At the DFT-r2SCAN level, Na₂TeO₃ in P2₁/c shows a volume of the unit cell (Z = 4) of 345.4 Å³.
At the DFT-r2SCAN level, PdAu8 in I4/mmm shows a cell volume V (18 atoms) of 309.6 Å³ and a volume per atom of 17.20 Å³.
At the DFT-PBEsol level, Al₄RhEuSi₂ in P4/mmm shows a unit cell volume (8 atoms) of 140.6 Å³ and a volume per atom of 17.57 Å³.
At the DFT-r2SCAN level, Cu₄Mg₂SiGeS₆Se₂ in Cm shows a unit-cell volume of 629.1 Å³, a number of formula units Z of 2 and a volume per atom of 19.66 Å³.
According to r2SCAN+rVV10, C20H20Cl4CuN14 in P-1 has a unit cell volume (Z = 1) of 648.4 Å³.
At the PET-OMat-S (machine-learned potential) level, FeRb₃F₆ in I4/mmm shows a unit-cell volume (20 atoms) of 414.6 Å³.
According to DFT-r2SCAN, FeMn in Pmma has a unit cell volume of 53.44 Å³, a number of atoms in the cell of 4 and a volume per atom of 13.36 Å³.
According to DFT-PBE, Na3SbSe3S in R3m has a unit-cell volume (hexagonal axes) of 637.0 Å³ and a number of formula units Z of 3.
At the DFT-PBEsol level, Hf3NiSi4 in Pm shows a unit cell volume of 126.3 Å³, a number of atoms in the cell of 8 and a volume per atom of 15.79 Å³.
According to rVV10, NiGe in P4/nmm has a volume of the unit cell (4 atoms) of 55.16 Å³.
At the DFT-HSE06 level, Ga₃InS₆ in P1 shows a unit-cell volume of 230.8 Å³ and a number of formula units Z of 1.
According to SG4, HfCdN₂ in I4₁/amd has a unit cell volume (Z = 4) of 199.5 Å³.
At the DFT-r2SCAN level, Al₂PtMg in Fm3̄m shows a conventional cell volume of 242.6 Å³, a number of atoms in the cell of 16 and a volume per atom of 15.16 Å³.
According to GFN1-xTB (tight binding), 8H-SiC has a unit cell volume (16 atoms) of 180.5 Å³.
According to DFT-r2SCAN, AgCd2GaS4 in Pmn21 has a volume of the conventional unit cell (Z = 2) of 375.5 Å³.
According to DFT-PBEsol, BaAgZn6 in P4/mmm (remark: doubtful) has a conventional cell volume (Z = 1) of 159.3 Å³ and a volume per atom of 19.91 Å³.
According to PET-MAD-S 1.6+D3(BJ) (machine-learned potential), La₄Se₃OAt₄ in Cm has a unit-cell volume of 881.3 Å³ and a number of atoms in the cell of 24.
According to DFT-PBEsol, PbSiC2 in P3m1 has a cell volume V of 55.79 Å³ and a number of formula units Z of 1.
At the r2SCAN+rVV10 level, Tl₃K₃GeBr₈ in R3̄m shows a volume of the unit cell (hexagonal axes) of 1662 Å³, a number of formula units Z of 3 and a volume per atom of 36.93 Å³.
According to DFT-r2SCAN, tetragonal spinel NbZnLiO₄ has a unit cell volume of 308.3 Å³ and a number of formula units Z of 4.
At the r2SCAN+rVV10 level, C7H6AgF3N4O3S in P21 shows a unit cell volume of 546.5 Å³ and a number of formula units Z of 2.
According to r2SCAN+D3(BJ), Sb₁₀Te₃ in R3̄m has a unit cell volume (hexagonal axes) of 1218 Å³ and a number of atoms in the cell of 39.
At the AM05 level, VSe in Pnma shows a volume of the conventional unit cell of 121.2 Å³ and a number of atoms in the cell of 8.
According to DFT-r2SCAN, AlCoRhTi in P4mm has a volume of the unit cell of 52.44 Å³ and a number of formula units Z of 1.
At the DFT-r2SCAN level, Ru₃Np₂Ge in R3̄m shows a conventional cell volume (hexagonal axes, 18 atoms) of 315.7 Å³.
According to SevenNet-0 (machine-learned potential), In5GaP3Sb3 in P3m1 has a conventional cell volume of 363.3 Å³, a number of atoms in the cell of 12 and a volume per atom of 30.28 Å³.
At the optB86b-vdW level, LiNbF6 in R-3 shows a unit cell volume (hexagonal axes) of 587.0 Å³ and a number of atoms in the cell of 48.
At the r2SCAN+rVV10 level, In₈La₃Li₃ in Immm shows a unit-cell volume (Z = 2) of 699.7 Å³.
At the DFT-PBEsol level, AlB2-type TaB2 in P6/mmm shows a cell volume V (Z = 1) of 27.08 Å³ and a volume per atom of 9.028 Å³.
At the DFT-r2SCAN level, PdEuKO₃ in C2/m shows a conventional cell volume (Z = 4) of 365.5 Å³.
At the DFT-PBEsol level, TiSe₂ in Pbcn shows a conventional cell volume of 251.8 Å³ and a number of atoms in the cell of 12.
According to DFT-PBE, GeGa₂Se₂Te₂ in I4̄m2 has a cell volume (Z = 2) of 357.1 Å³.